Calculated properties

amorphous HfSiO4, F on O's site by HSE06 hybrid DFT (remark: this method missed its lab check; a learned potential made the glass) => SD of vertical charge transition level from E_VBM across defect sites (q: 0 → +1) 0.85 eV, SD of vertical charge transition level from E_VBM across defect sites (q: -1 → 0) 1.32 eV
orthorhombic Nb3B4(001)/tetragonal Mo5Si3(101) by r2SCAN+rVV10 => work of interfacial separation 5.01 J/m^2, minimum interfacial distance 2.41 angstrom, contact potential difference (CPD) -0.434 eV
ordered BeSn0.5Ge0.5As2 (I-4, no. 82), Sb substitutional on Ge, at the defect's most favorable μ limit by r2SCAN with HSE06 band edges => formation energy in the +1 charge state with the Fermi level at the valence band maximum 0.18 eV, formation energy in the 0 charge state with the Fermi level at the valence band maximum 1.17 eV
Bi3SbTe6 (R-3m, no. 166) by r2SCAN+rVV10 => pressure shift rate of the highest-frequency vibrational mode 2.1 cm-1/GPa, mode gamma of the highest-energy phonon 0.40, lowest mode Grüneisen parameter γ_i, excluding modes below 50 cm-1 0.2, bulk modulus (K) 28 GPa
double perovskite LiBa2ReO6 (Fm-3m) by r2SCAN meta-GGA => percentage of the positive CTE contribution offset by negative-Grüneisen modes at 300 K (r2SCAN) 0.00 %
CaPd6Ga12 (R-3m) by r2SCAN meta-GGA => L* 84, CIELAB a* 1, CIELAB yellow-blue coordinate b* -1, CIELAB chroma C* 2
Ag2SnPbBr6 (Cm, no. 8), +2% (001) biaxial strain by DFT-LDA => volume 33.8 A^3/atom
Ba2InAlO5 (Imma) by SCAN+rVV10 (remark: doubtful: it includes the strain energy of another functional's geometry) => E_form -2.92 eV/atom
BaW2O6 (C2/m, no. 12) by derived from HSE06, and from the study of self-trapping (r2SCAN, with the carrier's self-interaction removed), with any spin-orbit correction => theoretical bandgap with any SOC correction, minus the depth of the electron polaron level 1.45 eV
ordered Rb2CuSb0.5P0.5 (Amm2, no. 38) by r2SCAN+rVV10 => valence-band separation E_v1 − E_v2 0.15 eV
ordered Mg0.5Cd0.5SiAs2 (I-4, no. 82), vacant Si site, 2d (0, 0.5, 0.75), growth limit minimizing the defect's ΔH_f by r2SCAN with HSE06 band edges (remark: further charges may be stable) => formation energy with the Fermi level at midgap 2.23 eV
Sn3Pb5O12 (P1, no. 1), +0.5% (001) biaxial strain by r2SCAN meta-GGA (remark: doubtful) => ⟨ε_∞⟩ 6.291, long-wavelength index of refraction (isotropic average) 2.508
Ba4AgInI2 (P2/m, no. 10) by r2SCAN+rVV10 => magnetic moment per atom 0.08 Bohr magnetons per atom
SnGe6Se8 (R-3) by r2SCAN+rVV10 shifted to the HSE06 gap => theoretical E_onset − E_g 0.15 eV, optical absorption edge at 10 μm⁻¹ (direct transitions only) 1.48 eV, direct absorption coefficient at 589 nm 21 per μm, limiting efficiency of a 0.5-micrometre-thick solar cell based on the direct absorption spectrum 25.0 %
Ba3AmTa2O9 (P-3m1, no. 164) by HSE06 hybrid DFT => theoretical E_g (direct) 0.39 eV
La2AgIn3 (P3m1, no. 156) by PET-MAD-S 1.6 (machine-learned potential) => shear modulus (VRH average) 33.26 GPa, Young's modulus E in the Hill approximation 84.50 GPa, elastic modulus C11 118.1 GPa, elastic modulus C12 50.13 GPa, elastic modulus C13 43.25 GPa, elastic modulus C33 67.75 GPa